DFT (PBEsol) predicts that Cu2S in Pn-3m has a unit cell volume of 115.7 Å³ and a number of formula units Z of 2.

HSE06 hybrid DFT gives Ti3Mo2WGe2Si in Amm2 a unit-cell volume (18 atoms) of 274.6 Å³.

HSEsol predicts that BaY2Se4 in P2/m has a volume of the unit cell of 220.0 Å³ and a number of atoms in the cell of 7.

r2SCAN meta-GGA predicts that Fe$_{5}$Al$_{2}$Si$_{6}$ in #82 has a unit cell volume of 622.4 Å³, a number of atoms in the cell of 52 and a volume per atom of 11.97 Å³.